First-principles data

LDA gives the Pt electrode separated from the Ge(110) substrate by 2 ZnS planes a Schottky barrier to the conduction band of 0.923 eV, a log10 of the gap-state density at midgap of 13.70 per eV and cm² and a W_sep of 1.21 J m-2.